First-principles data

formula & space group & functional & conventional cell volume [Å³] & number of atoms in the cell \\
\hline
AuAsTe$_{2}$ & P3m1, trigonal & PBE & 131.5 & 4 \\